DFT results

crystal & symmetry & functional & result \\
\hline
CdZnSn2Sb4 & P21 & r2SCAN+rVV10 & unit cell volume 453.1 Å³; number of formula units Z 2 \\
ZrTiSe4 & Cmmm & PBE & unit cell volume 300.1 Å³; number of formula units Z 2 \\
bismuth indate & Pnma & r²SCAN & unit cell volume (Z = 4) 274.8 Å³ \\
MgZnO2 & Cm & SevenNet-0 (machine-learned potential) & unit cell volume 394.1 Å³; number of formula units Z 8 \\
Y4Ni4Si7 & Cmcm & r²SCAN & unit cell volume 992.4 Å³; number of atoms in the cell 60; volume per atom 16.54 Å³ \\
Hf4N3 & I4/mmm & r2SCAN+D3(BJ) & unit cell volume (Z = 2) 183.5 Å³ \\
Sr2BeS3 & Pnma & HSE06 & unit cell volume 531.6 Å³; number of atoms in the cell 24 \\
HfZrSnO6 & I4mm & r²SCAN & unit cell volume 195.6 Å³; number of formula units Z 2; volume per atom 10.87 Å³ \\